Calculated properties

Q: What does r2SCAN give for cubic Ag2 Mg1 Zr1 (No. 225)?
A: The real part of the dielectric function at 633 nm is -2.1 and the absorptive part ε_2 of the complex permittivity for 633 nm light is 16.

Task: estimate the r2SCAN result for rhombohedral Cu3 Pt5 (No. 166).
Answer: real part of the dielectric function at 633 nm -16 and absorptive part ε_2 of the complex permittivity for 633 nm light 17

Q: What does r2SCAN give for monoclinic Cu1 Y1 Zr1 (No. 12)?
A: The real part of the dielectric function at 633 nm is -6.0 and the absorptive part ε_2 of the complex permittivity for 633 nm light is 21.

Task: estimate the r2SCAN result for Sr3Ag9Ga2 (Immm).
Answer: real part of the dielectric function at 633 nm -15 and absorptive part ε_2 of the complex permittivity for 633 nm light 13

Q: What does r2SCAN give for tetragonal Co1 Ga1 N1 Sr2 (No. 123)?
A: The real part of the dielectric function at 633 nm is 0.58 and the absorptive part ε_2 of the complex permittivity for 633 nm light is 8.2.

Task: estimate the r2SCAN result for Sr2PdCu4Si3 (P-4m2).
Answer: real part of the dielectric function at 633 nm -5.8 and absorptive part ε_2 of the complex permittivity for 633 nm light 12

Q: What does r2SCAN give for trigonal Hg7 Rb2 (No. 164)?
A: The real part of the dielectric function at 633 nm is 4.1 and the absorptive part ε_2 of the complex permittivity for 633 nm light is 6.2.

Task: estimate the r2SCAN result for tetragonal Au4 Mg5 Zn1 (No. 123).
Answer: real part of the dielectric function at 633 nm -32 and absorptive part ε_2 of the complex permittivity for 633 nm light 12

Task: estimate the r2SCAN result for YScAg2 (Fm-3m).
Answer: real part of the dielectric function at 633 nm -4.5 and absorptive part ε_2 of the complex permittivity for 633 nm light 7.1

Task: estimate the r2SCAN result for tetragonal Au2 Sr1 Zn4 (No. 136).
Answer: real part of the dielectric function at 633 nm -11 and absorptive part ε_2 of the complex permittivity for 633 nm light 21

Q: What does r2SCAN give for trigonal Ba2 In2 Sr1 (No. 164)?
A: The real part of the dielectric function at 633 nm is -5.3 and the absorptive part ε_2 of the complex permittivity for 633 nm light is 13.

Task: estimate the r2SCAN result for orthorhombic Ba2 Pt3 (No. 64).
Answer: real part of the dielectric function at 633 nm 5.8 and absorptive part ε_2 of the complex permittivity for 633 nm light 13